1. rhombohedral Pb₃Sn₂STe₄ (space group R3m, #160), (112̄0) surface, film thickness 4.4 Å: DFT-LDA surface electron affinity (EA) 3.70 eV
2. Ba2CePaO6 (space group Fm-3m): r2SCAN meta-GGA Vzz(Ba) 0.00 ×10²¹ V/m², Vzz(Ce) 0.00 ×10²¹ V/m², Vzz(Pa) 0.00 ×10²¹ V/m², Vzz(O) -3.38 ×10²¹ V/m², η of the EFG at O 0.00, abs(CQ) for O 2.09 MHz
3. V0.25Mo0.75P4 (space group C2/c), random alloy: r2SCAN meta-GGA mean separation between nearest-neighbor vanadium and phosphorus atoms 2.42 Å, mean separation between nearest-neighbor molybdenum and phosphorus atoms 2.44 Å
4. monoclinic Ca₂Au₂AsP (space group Cm, #8): HISS average volume per atom 21.9 Å^3/atom
5. trigonal MgScIr₂Ga₂ (space group P3̄m1, #164), (112̄0) surface, film thickness 8.7 Å: r2SCAN meta-GGA (remark: doubtful) near-Fermi-level density of states (DOS, window half-width ≈ 0.2 eV) 0.414 states/eV per atom
6. orthorhombic Sc₃Ge₇ (space group Cmmm, #65): r2SCAN meta-GGA energy below which phonons contribute half of the electrical resistivity at 77 K 14 meV
7. monoclinic CdZn₂Se₃ (space group Cc, #9): r2SCAN + spin-orbit coupling bandgap (r2SCAN, SOC included) 1.44 eV
8. Cu2HgSnSSe3 (space group Amm2): vdW-DF2 ΔHf -0.24 eV/atom